Calculated properties

When Cs4Au2BiAs (Amm2) is calculated with r2SCAN+rVV10 shifted to the HSE06 gap, the refractive index in the long-wavelength limit is 2.71, the clamped-ion dielectric permittivity ε(∞) is 7.36, the refractive index at 589 nm is 3.35, the optical anisotropy Δn in the long-wavelength limit is 0.499, the Δn at 589 nm is 1.370 and the direct-transition absorption onset at α = 1 × 10⁴ cm⁻¹ is 1.75 eV.
We ran HSE06 on Na₂SbO(OH)₅ (#2) and found that its theoretical electronic band gap is 5.27 eV.
When BaAu2O4 (I41/a) is calculated with r²SCAN, the mean Bader basin volume V_Bader of Ba is 23.4 Å3, the mean Bader basin volume V_Bader of Au is 17.0 Å3 and the mean Bader basin volume V_Bader of O is 12.5 Å3.
When SrCuAsF₇ (#2) is calculated with r²SCAN, the magnetic moment is 0.00 Bohr magnetons per atom.
We ran r²SCAN on Sr₂Pd₃Sn₄ (#69) and found that its g(E_F) is 0.49 per eV per atom.
We ran r²SCAN on Ir₂VSi (#123) and found that its g(E_F) is 0.36 per eV per atom.
We ran r2SCAN+U+rVV10 on TlSrMnI₅ (#15) and found that its Tl 6s PDOS per atom integrated over occupied states is 2.0, its Tl 6s-band center vs. VBM (occupied states) is -3.82 eV, its Tl 6p PDOS per atom integrated over occupied states is 0.8, its Mn 3d PDOS per atom integrated over occupied states is 5.3, its Mn 3d-band center vs. VBM (occupied states) is -3.46 eV and its I 5p PDOS per atom integrated over occupied states is 5.6.
When CaZn₂Ga₃ (#71) is calculated with r²SCAN, the intensity reflection coefficient at 450 nm is 68 %, the intensity reflection coefficient at 550 nm is 73 %, the intensity reflection coefficient at 633 nm is 73 % and the intensity reflection coefficient at 650 nm is 73 %.
We ran vdW-DF-cx on CaCd₃F₈ (#221) and found that its average volume per atom is 13.1 Å³/atom.
We ran r²SCAN on Fe₂Rh₄SnPb (#65) and found that its formation energy per atom is -0.23 eV per atom.
When P at an interstitial site (Pᵢ) in 2H-molybdenum disulfide (#194) is calculated with r2SCAN+rVV10 with HSE06 band edges, the acceptor ionization energy (-/0) is 0.09 eV.
We ran HSEsol on InAl₃P₃Bi (#156) (at 4.5 GPa) and found that its lowest ω_opt(Γ) (< 0 if imaginary) is 33.92 cm-1.
When rhombohedral LiTaO₃ (11-20) with a cubic Ta (110) overlayer is calculated with r2SCAN+rVV10, the shortest interatomic distance across the interface is 2.08 angstrom and the interfacial dipole is 0.86 eV.
We ran HSE06 + SOC on BaAg₂SiTe₃S (#8) and found that its intrinsic carrier density at 600 K is 9.7e+13 cm⁻³ and its intrinsic carrier density at 900 K is 1.2e+16 cm⁻³.
We ran r²SCAN on La₃TlC (#221) and found that its theoretical electronic band gap is 0.00 eV.
We ran SevenNet-l3i5 (machine-learned potential) on Pd₃Al (#127) and found that its average volume per atom is 15.1 Å³/atom.
We ran r²SCAN on V₂GaC MAX phase and found that its average interband ε₂ between 800 and 2500 nm is 25.
We ran r²SCAN on Pt₃Bi₂S₂ (#12) and found that its interband imaginary permittivity ε″ at 3 eV is 13 and its interband imaginary permittivity ε″ at 5 eV is 6.5.
When Nd2NiO4 (P42/ncm) is calculated with HSE06 (remark: 4f levels left out), the theoretical smallest valence-to-conduction band separation at the same k-point is 3.91 eV.
When LaMnFeGe₂ (#119) is calculated with r²SCAN, the K_0 is 86 GPa.
When BaAgB₉O₁₅ (#161) is calculated with r²SCAN, the average phonon frequency of the Ag atoms is 78 cm-1, the average phonon frequency of the Ba atoms is 83 cm-1, the average phonon frequency of the B atoms is 910 cm-1 and the average phonon frequency of the O atoms is 577 cm-1.
When p-type conduction in Mo₃Se₄S₂ (#156) is calculated with r2SCAN + SOC (remark: The undoped crystal's own electrons and holes change the coefficient by 10 μV/K or more up to 10¹⁸ per cm³ at 600 K and up to 10¹⁹ at 900 K, and the second set's often at heavier doping and lower temperature too. Those values, of which some even have their sign reversed, hang on the gap, and on giving electrons and holes the same relaxation time. r2SCAN usually makes a gap too narrow. HSE06 gives these bands a gap of 0.83 eV), the thermopower at room temperature for a doping level of 1e+18 cm⁻³ is 507 μV K⁻¹, the thermopower at room temperature for a doping level of 1e+19 cm⁻³ is 313 μV K⁻¹, the thermopower at room temperature for a doping level of 1e+20 cm⁻³ is 148 μV K⁻¹ and the thermopower at room temperature for a doping level of 1e+21 cm⁻³ is 51 μV K⁻¹.
We ran r2SCAN+rVV10 on VTeI (#11) and found that its Curie temperature is 424 K, its T_MFA is 1340 K, its paramagnetic Curie temperature θ_p is 1340 K, its magnon energy bandwidth is 635 meV, its spin-wave exchange stiffness D is 281 meV Å² and its magnetic exchange stiffness (A_ex) is 2.6 pJ/m.
We ran r2SCAN+U shifted to the HSE06 gap on Mn4Nb2O9 (Cc) and found that its refractive index in the long-wavelength limit is 2.20, its clamped-ion dielectric permittivity ε(∞) is 4.85, its refractive index at 589 nm is 2.30, its optical anisotropy Δn in the long-wavelength limit is 0.057, its Δn at 589 nm is 0.062 and its Abbe number is 16.